{"formula": "Cu2ZnSnS4", "sg": "I-4", "case": "based on the r2SCAN crystal structure", "xc": "DD-RSH-CAM with spin-orbit coupling", "calculated least direct gap [eV]": 1.74}